Calculated properties

## ErPdPb (P-62m)
r²SCAN results
unit cell volume (Z = 3): 198.6 Å³
volume per atom: 22.07 Å³

## Mg2Sn2P3As (C2)
GGA-PBEsol results
unit cell volume (16 atoms): 407.3 Å³